With r²SCAN, we obtain for SrCa2WO6 (R3) a position of the strongest infrared absorption band of 357 cm^-1, an intensity of the strongest IR band of 2688 km/mol, a total IR intensity of 9625 km/mol and a highest longitudinal-optic (LO) polar mode frequency of 786 cm^-1. With r²SCAN, we obtain for Sr3Ag3Sn8 (C2/m) a volume per atom of 27.2 A^3/atom.